MoTe2 in No. 187; r2SCAN + spin-orbit coupling; magnitude of the valence-band spin splitting: 230 meV; conduction-electron spin splitting: 15 meV
Cr2MnZnN in No. 38; r²SCAN; atomic volume: 13 Å3/atom
NaLiNb2O4 in P-3m1; r2SCAN shifted to the HSE06 gap; long-wavelength index of refraction: 2.74; clamped-ion dielectric permittivity ε(∞): 7.50; refractive index n (λ = 589 nm): 3.09; birefringence in the long-wavelength limit: 0.945; optical anisotropy Δn (589 nm): 1.362; lowest photon energy with direct absorption coefficient α_dir ≥ 1 μm⁻¹: 2.41 eV
Cu2ZrCl6 in No. 1; r2SCAN+D4; B_0: 19 GPa
C8H12Cu2O8P2 in No. 14; r2SCAN+rVV10 shifted to the HSE06 gap; long-wavelength index of refraction: 1.74; clamped-ion dielectric permittivity ε(∞): 3.04; refractive index n (λ = 589 nm): 1.79; birefringence in the long-wavelength limit: 0.165; optical anisotropy Δn (589 nm): 0.185; V-number: 20
Al2S3 in No. 167; r²SCAN; shear elastic modulus: 60 GPa; tensile modulus: 151 GPa
Gd2Ru2O7 in No. 227, (110) slab, half a layer of O termination above half a layer of GdRu, half a layer of O and GdRuO3; r²SCAN; E_surf: 1.4 J/m²
Hf2MoCo in No. 225; r2SCAN + spin-orbit coupling; m_orb(Co) for M ∥ [1 1 −1]: 0.049 μB; m_orb(Co) for M ∥ [1 −1 0]: 0.053 μB
cubic LaSe(100)/monoclinic NbAs2(001) stack, coincidence cell 2; r2SCAN+rVV10; work of interfacial separation: 2.06 J/m²; shortest nearest-neighbor distance across the interface: 2.88 Å; work function of the film minus that of the substrate: -2.78 eV
K2Sr2NpO6 in No. 12; r²SCAN; magnetisation μ_0M: 0.056 T
Ti5FeNi4 in P4/mmm; r²SCAN; free-carrier plasma frequency: 4.01 eV; Fermi-surface rms average of v_F: 3.23 ×10⁵ m/s; bulk resistivity × electron mean free path: 10.9 ×10⁻¹⁶ Ω m²; minimum unscreened plasma frequency: 1.64 eV; maximum plasma energy ħω_p: 4.77 eV; product of bulk resistivity and mean free path (ρ_0λ) along the optimal axis: 7.70 ×10⁻¹⁶ Ω m²
SrPd2As2 in No. 139; r²SCAN; imaginary part of the dielectric constant due to interband transitions at 3 eV: 7.9; imaginary part of the dielectric constant due to interband transitions at 5 eV: 6.6
RbMg2Zn2P3 in No. 166; r²SCAN; density-of-states mass of conduction electrons: 0.15 m0; effective density of states at the conduction band edge at 300 K: 1.5e+18 per cm³; ΔE to next CB: 2.03 eV; hole effective mass m_h*: 0.97 m0; m*_DOS,h: 2.0 m0; effective density of states in the valence band at 300 K: 7e+19 per cm³
TbBi2O4Br in No. 123, Va_O; r2SCAN with HSE06 band edges (remark: further charges may be stable); number of unpaired electrons (q = +2): 0.00; number of unpaired electrons (q = +1): 1
Cs2Bi2Al2O7 in P-3m1; r2SCAN + spin-orbit coupling; r2SCAN-calculated gap including spin-orbit effects: 3.75 eV
La2RuIrIn4 in Amm2; r²SCAN; ħω_p (intraband, unscreened): 3.41 eV; minimum Drude plasma frequency over polarization directions: 2.99 eV; energy of the lowest plasmon mode: 12.50 eV; fraction of incident sunlight absorbed by an opaque specimen: 49 %; T_lum (film thickness 10 nm): 23 %; bandwidth of hyperbolic dispersion: 0.00 eV
Y6Co4NiPd in No. 139, uniaxial strain ∥ [100]: -1.2%; HSE06; atomic volume: 20 Å3/atom
CsBa2Cr2F11 in No. 139; r2SCAN+U and HSE06; clamped-ion dielectric permittivity ε(∞): 2.21; ionic contribution to the dielectric constant: 4.84; refractive index (RI): 1.49; birefringence: 0.013; optical reflectivity at photon energies below E_g: 0.038; electronic dipole polarizability: 18.9 Å³ per formula unit
Ba2HfO4 in I4/mmm; PBEsol; static relative permittivity: 33
Yb3Co2H12 in No. 164; r²SCAN; DOS at the Fermi level: 0.52 per eV per atom
orthorhombic ScSi(111)/fcc Cu(110) stack, coincidence cell 3; r2SCAN+rVV10; work of interfacial separation: 2.65 J/m²; shortest nearest-neighbor distance across the interface: 2.26 Å; work function of the film minus that of the substrate: -0.386 eV
spinel CuRh2S4; r²SCAN; free-carrier plasma frequency: 1.88 eV; Fermi-surface rms average of v_F: 1.74 ×10⁵ m/s; bulk resistivity × electron mean free path: 25.9 ×10⁻¹⁶ Ω m²
NaTbSe2 in R-3m; r2SCAN+rVV10; B_0: 44 GPa
YCu2GeAs in No. 107; HSE06; density of states within about 0.2 eV of the Fermi energy: 0.373 states/eV per atom